Calculated properties

Task: estimate the r²SCAN result for O 1s core electrons in B-Nb2O5 (reference: IrO2, in space group 136).
Answer: electron binding energy with the valence band edge Ev taken as zero 527.79 eV, core-level shift -2.21 eV, initial-state contribution to the binding energy shift -3.32 eV and screening contribution to the core-level shift 1.11 eV

Q: What does HSE06 give for O 1s core electrons in orthorhombic ScLaO3?
A: The electron binding energy with the valence band edge Ev taken as zero is 525.96 eV.

Task: estimate the r²SCAN result for Bi 4f core electrons in GaBiTeCl4 (I-4) (reference: bismuth, in space group 166).
Answer: electron binding energy with the valence band edge Ev taken as zero 157.24 eV, core-level shift 0.24 eV, initial-state contribution to the binding energy shift -0.47 eV and screening contribution to the core-level shift 0.71 eV

Task: estimate the HSE06 result for Sb 3d5/2 core electrons in zinc-blende InSb (F-43m).
Answer: electron binding energy with the valence band edge Ev taken as zero 524.72 eV

Task: estimate the HSE06 result for O 1s core electrons in CuBa2Si2O7 (P-421m).
Answer: electron binding energy with the valence band edge Ev taken as zero 527.24 eV

Q: What does r²SCAN give for Ba 3d core electrons in Ba3P4 (Fdd2) (reference: barium, in space group 229)?
A: The electron binding energy with the valence band edge Ev taken as zero is 779.74 eV, the core-level shift is -0.76 eV, the initial-state contribution to the binding energy shift is -1.63 eV and the screening contribution to the core-level shift is 0.87 eV.

Task: estimate the r²SCAN result for P 2p core electrons in MgSiAsP (Cc) (reference: CoP, in space group 62).
Answer: electron binding energy with the valence band edge Ev taken as zero 127.60 eV, core-level shift -1.90 eV, initial-state contribution to the binding energy shift -2.58 eV and screening contribution to the core-level shift 0.68 eV

Task: estimate the r²SCAN result for Nb 3d core electrons in NbLa3O7 (Cmcm) (reference: niobium, in space group 229).
Answer: electron binding energy with the valence band edge Ev taken as zero 204.78 eV, core-level shift 2.48 eV, initial-state contribution to the binding energy shift 0.75 eV and screening contribution to the core-level shift 1.73 eV